Calculations on kanonaite (AlMnSiO$_{5}$) with r2SCAN+U yield a rms displacement at 298 K (Si, a) of 0.060 Å, a rms displacement at 298 K (Si, b) of 0.056 Å, a rms displacement at 298 K (Si, c) of 0.058 Å, a rms displacement at 298 K (O, a) of 0.078 Å, a rms displacement at 298 K (O, b) of 0.072 Å and a rms displacement at 298 K (O, c) of 0.073 Å.

With r2SCAN+D3(BJ), we obtain for trigonal Pt$_{3}$Se$_{4}$Te$_{2}$ in P3m1, trigonal (at a pressure of 0.5 GPa) a volume of 21.6 Å³ per atom.